Simulation summary

1. monoclinic Cu3 O12 V4 Y1 [C2/m]: r²SCAN T_C 445 K, T_MF 571 K, Curie-Weiss temperature θ_CW 570 K, width of the magnon spectrum 535 meV
2. skutterudite iridium triphosphide: r²SCAN electron–LO-phonon coupling constant α_e 0.259, electron polaron binding energy 10 meV, effective mass of the electron polaron 0.79 m₀, Fröhlich coupling constant α for holes 0.109, h⁺ polaron binding energy 4.4 meV, polaronic hole mass 0.15 m₀
3. monoclinic N1 Nb3 Ta1 [P2/m]: r²SCAN Fermi-level DOS projected onto Ta 5d orbitals (per eV per Ta atom) 0.71, Fermi-level DOS projected onto Nb 4d orbitals (per eV per Nb atom) 0.51, Fermi-level DOS projected onto N 2p orbitals (per eV per N atom) 0.096
4. chalcopyrite copper gallium telluride: r2SCAN+rVV10 constant-volume specific heat capacity at 298 K 0.246 J/(g K)
5. In2AlAs2P [Cm]: r²SCAN crystal density 4.741 g cm⁻³, mean nearest-neighbour distance 2.465 Å, lattice parameter a 13.78 Å, lattice parameter b 4.167 Å, unit cell dimension c 5.894 Å, conventional-cell β 115.2 degrees
6. monoclinic Al1 Te2 [C2/m]: r2SCAN+rVV10 3p orbital population per Al atom (occupied states) 1.9, 5s orbital population per Te atom (occupied states) 1.8, centre of gravity of the occupied Te 5s states with respect to the top of the valence band -11.19 eV, 5p orbital population per Te atom (occupied states) 4.3, centre of gravity of the occupied Te 5p states with respect to the top of the valence band -2.88 eV
7. Ba2SrO3 [P-3m1]: r²SCAN one-dimensional rms displacement of Ba atoms at 0 K 0.038 Å, one-dimensional rms displacement of Sr atoms at 0 K 0.041 Å, one-dimensional rms displacement of O atoms at 0 K 0.069 Å
8. Na2CeBiS4 [P2/m]: r²SCAN opposite-spin valence band edge below the VBM 1.60 eV, energy separation between the spin-up and spin-down conduction band minima 0.02 eV
9. monoclinic Ag2 Cd1 S4 Sn1 [Pm], +1.5% uniaxial strain along [100]: PET-OMat-S (machine-learned potential) lowest q = 0 optical phonon frequency ν_opt (minus sign if imaginary) 27.11 cm^-1
10. a-Zr0.54W0.28Al0.18: r²SCAN (remark: a learned potential made the glass; not converged) thermopower at 300 K 2.1 μV K⁻¹
11. cubic hafnium(IV) nitride: r²SCAN electron–LO-phonon coupling constant α_e 0.642, electron polaron binding energy 49 meV, effective mass of the electron polaron 0.45 m₀, Fröhlich coupling constant α for holes 0.881, h⁺ polaron binding energy 67 meV, polaronic hole mass 1.0 m₀
12. TaB2(10-11)/NiFe2O4(100) [spinel (110)]: r2SCAN+rVV10 (remark: this method failed a lab check: work of separation) work per unit area to separate the interface into two free surfaces 1.64 J m⁻²